DFT results

Task: estimate the r²SCAN result for barium zinc sulfide (Ba3ZnS4) [R-3c].
Answer: m_e* 0.90 mₑ

Q: What does r²SCAN give for amorphous Al0.56Si0.3La0.14O1.65 (remark: a learned potential made the glass)?
A: The static relative permittivity is 9.353.

Task: estimate the r2SCAN+U result for potassium cerium bromide (K3CeBr6) [P2_1/c].
Answer: average Bader charge of K 0.86 e, average Bader charge of Ce 2.00 e and average Bader charge of Br -0.76 e

Q: What does r2SCAN+U give for K2Cu2IrO6 [R-3m]?
A: The mean Bader atomic volume of potassium is 18.2 Å3, the mean Bader atomic volume of copper is 13.4 Å3, the mean Bader atomic volume of iridium is 10.4 Å3 and the mean Bader atomic volume of oxygen is 13.8 Å3.

Q: What does r2SCAN+rVV10 give for P42/mnm RuO2(100) on P42/mnm TiO2(110), fit 4?
A: The shortest nearest-neighbour distance across the interface is 2.31 Å and the potential step due to the interface dipole is 0.421 eV.

Q: What does GGA-PBEsol give for ilmenite-type TiZnO3 [R-3] ((0001) plane strained biaxially by +1.2%)?
A: The calculated energy gap is 3.06 eV.
In the lab, unstrained TiZnO3 (R-3) shows a band gap of 3.06 eV.

Task: estimate the r²SCAN result for a (010)-oriented surface of yttrium tungsten nitride (YWN2) [P-1].
Answer: surface energy per unit area 1.65 J m-2

Task: estimate the r²SCAN result for AgPt on amorphous Al2O3 (remark: a learned potential made the glass; this method failed a lab check: effective work function on HfO₂).
Answer: effective work function (EWF) 4.36 eV

Task: estimate the r²SCAN result for vanadium iron silicide (VFe3Si2) [P-3m1].
Answer: bulk modulus B 239 GPa

Task: estimate the r2SCAN+rVV10 result for C12H17AlK4O18 [P-1].
Answer: calculated smallest direct band-gap energy E_g,dir 4.92 eV

Task: estimate the r²SCAN result for intermetallic Sc5Pd4Sn [P4/mmm].
Answer: abs. cross section per particle volume (small sphere in water, 400–700 nm) 24 μm²/μm³ and abs. cross section per particle volume (small sphere in water, 700–1350 nm) 6.8 μm²/μm³

Q: What does r2SCAN+U shifted to the HSE06 gap give for manganese vanadium fluoride (MnVF5) [Immm]?
A: The n_a(589 nm) is 1.50, the n (E ∥ b, λ = 589 nm) is 1.50 and the refractive index along the c axis at 589 nm is 1.55.